Compound & Space group & Method & Result \\
\hline
BiOsSb$_{14}$Te$_{24}$ & Cm & r2SCAN+rVV10 & unit cell volume (80 atoms) 2579 Å³ \\
YGa$_2$ & P6/mmm & AM05 & volume of the unit cell 60.54 Å³; number of atoms in the cell 3 \\
VS$_2$ & R-3m & HSE06+D3(BJ) & unit cell volume (hexagonal axes) 153.8 Å³; number of formula units Z 3 \\
CuSe$_3$ & P4/mmm & LDA & conventional cell volume (Z = 1) 80.63 Å³ \\
Bi$_2$Sb$_2$Se$_3$Te$_3$ & P2/m & HSE06+D3 & unit cell volume (10 atoms) 306.9 Å³ \\
Hf$_2$Pt$_2$GaBi & P-4m2 & BLYP & cell volume V (6 atoms) 135.2 Å³ \\
MgPt$_5$Ag$_2$ & I4/mmm & r2SCAN & cell volume (Z = 2) 250.9 Å³; volume per atom 15.68 Å³ \\
Mg$_2$ZnP$_2$ & P3m1 & r2SCANh & conventional cell volume 91.40 Å³; number of formula units Z 1 \\